Computed values

YCu9In2 (R-3m) by r2SCAN -> calculated energy gap 0.00 eV
HgLi2S3SeSi (Cm), Cm order with 67% unlike pairs by r2SCAN -> calculated energy gap 1.93 eV
RuCoNiAl3 (P4mm), +1% biaxial strain in the (001) plane by r2SCAN+rVV10 -> calculated energy gap 0.00 eV
F6HgNa2Pd (P1) by HSE06 -> calculated energy gap 3.37 eV